Calculations on zinc-blende CTi (F-43m) with r2SCAN meta-GGA yield a unit cell volume of 105.3 Å³, a number of formula units Z of 4 and a volume per atom of 13.16 Å³. With MACE-MPA-0 (machine-learned potential), we obtain for orthorhombic GeNbSiZr (Pmmm) a unit cell volume (4 atoms) of 69.82 Å³ and a volume per atom of 17.45 Å³. With r2SCAN meta-GGA, we obtain for tetragonal As$_4$GaGe$_2$Li (I-42m) a unit cell volume of 361.6 Å³ and a number of atoms in the cell of 16. Calculations on orthorhombic Hg$_2$KNaSb$_2$Te$_6$ (Pmn2$_1$) with r2SCANh yield a unit cell volume of 919.2 Å³ and a number of formula units Z of 2.